{"formula": "trigonal ordered GaSb₀.₅As₀.₅", "sg": "No. 156", "case": "2/2 superlattice", "xc": "DFT (PBEsol)", "volume [Å³/atom]": 26}